[r2SCAN+rVV10] KZnBi (P4/nmm, tetragonal): cell volume = 179.7 Å³, number of atoms in the cell = 6, volume per atom = 29.95 Å³
[r2SCAN+rVV10] KBiPdCl₆ (P312, trigonal): unit cell volume = 263.6 Å³, number of formula units Z = 1, volume per atom = 29.29 Å³
[PET-OMat-S (machine-learned potential)] CsBr (P63/mmc): unit-cell volume = 202.0 Å³, number of formula units Z = 2, volume per atom = 50.49 Å³
[HSE06+D3] Cs₁₂As₄Se₁₁ (P1, triclinic): volume of the unit cell (Z = 1) = 1056 Å³
[r2SCAN+U] CuMgNi₂O₄ (I4/mmm, tetragonal): conventional cell volume (16 atoms) = 147.5 Å³
[DFT (PBEsol)] CaPdO₃ (Cmcm, orthorhombic): unit cell volume (Z = 4) = 221.6 Å³
[DFT (PBEsol)] Rb₂CuAuCl₆ (I4/mmm, tetragonal): conventional cell volume (Z = 2) = 515.2 Å³
[HISS+SOC] NaCuC2 (P4/mmm): conventional cell volume (4 atoms) = 70.07 Å³
[r2SCAN meta-GGA] Ti₃Pb (P6₃/mmc, hexagonal): cell volume V (Z = 2) = 147.5 Å³
[DFT (PBEsol)] PbSe2 (I4/mcm): cell volume V (Z = 4) = 314.2 Å³, volume per atom = 26.18 Å³
[vdW-DF-cx] TlSnBr₃ (R3c, rhombohedral) (remark: doubtful: it relaxed to a cell whose proportions differ from the given one's by over 8%): cell volume (hexagonal axes, 30 atoms) = 1074 Å³, volume per atom = 35.80 Å³
[PET-OMat-S (machine-learned potential)] Ag2Cu3Al3 (C2/m): volume of the unit cell (16 atoms) = 234.5 Å³, volume per atom = 14.66 Å³